When AgAl in P4/mmm is calculated with MACE-MPA-0 (machine-learned potential), the conventional cell volume is 33.53 Å³ and the number of formula units Z is 1.

When γ′-V2O5 in Pnma is calculated with r2SCAN, the cell volume V (28 atoms) is 385.8 Å³.

When CsIH6 in R-3m is calculated with PET-MAD-S 1.6 (machine-learned potential), the unit cell volume (hexagonal axes, Z = 3) is 462.7 Å³.

We ran r2SCAN on Pt2MgLi3Sb2 in I-42d and found that its volume of the conventional unit cell is 524.5 Å³, its number of atoms in the cell is 32 and its volume per atom is 16.39 Å³.

We ran PBEsol on Zn2CdS3 in P6_3mc and found that its volume of the conventional unit cell (12 atoms) is 251.3 Å³.

When NiCoGe2 in Pmn2_1 is calculated with PET-OMat-S (machine-learned potential), the volume of the unit cell (Z = 2) is 107.6 Å³ and the volume per atom is 13.45 Å³.

When Nb2HfO7 in Pa-3 is calculated with PET-MAD-S 1.6+D3(BJ) (machine-learned potential), the unit cell volume (Z = 4) is 758.9 Å³ and the volume per atom is 18.97 Å³.

When Co2NiSi2 in P3m1 is calculated with r²SCAN+rVV10, the cell volume V (5 atoms) is 57.51 Å³ and the volume per atom is 11.50 Å³.

We ran PBEsol on BaSr2H3O3Br3 in R3 and found that its unit cell volume (hexagonal axes, Z = 3) is 711.4 Å³ and its volume per atom is 19.76 Å³.

We ran r2SCAN on Mg10Pd11Au2 in I4/mmm and found that its cell volume V is 727.3 Å³, its number of formula units Z is 2 and its volume per atom is 15.81 Å³.

We ran PBE on MoWC in R3m and found that its cell volume V (hexagonal axes) is 112.3 Å³ and its number of formula units Z is 3.

When B1 potassium bromide is calculated with LDA, the volume of the unit cell is 258.5 Å³ and the number of atoms in the cell is 8.

We ran PET-MAD-S 1.6 (machine-learned potential) on Sr2N2F in C2/c and found that its cell volume V is 359.0 Å³ and its number of formula units Z is 4.

When hydrogen in Pa-3 is calculated with r²SCAN+D3(BJ) (remark: doubtful: two programs disagree under rVV10), the volume of the conventional unit cell (8 atoms) is 97.73 Å³.

When MoTi7 in P4/mmm is calculated with r2SCAN, the unit cell volume is 134.6 Å³ and the number of formula units Z is 1.

When RhYS in F-43m is calculated with r2SCAN, the volume of the unit cell (Z = 4) is 232.5 Å³.

When CoWSi in Pnma is calculated with PET-OMat-S (machine-learned potential), the cell volume (12 atoms) is 151.3 Å³.

When AlGa3In3Sb7 in R3m is calculated with PBE, the cell volume (hexagonal axes) is 1378 Å³ and the number of atoms in the cell is 42.

When zinc-blende indium phosphide in F-43m is calculated with PBE, the cell volume V (8 atoms) is 211.6 Å³.

When Fe2O5As in I4_1/amd is calculated with r2SCAN, the unit cell volume is 387.2 Å³ and the number of atoms in the cell is 32.

We ran r2SCAN on Yb4Sb2O in I4/mmm and found that its volume of the unit cell (Z = 2) is 340.2 Å³.

We ran rev-vdW-DF2 on OsO2Br2 in Fmmm (remark: doubtful: it relaxed to a cell whose proportions differ from the given one's by over 8%) and found that its cell volume V is 417.4 Å³ and its number of formula units Z is 4.

When TiAgPtRu in F-43m is calculated with PBEsol, the volume of the unit cell is 239.8 Å³ and the number of formula units Z is 4.

We ran r2SCAN on HfCu2P2 in P-3m1 and found that its unit cell volume is 75.97 Å³ and its number of formula units Z is 1.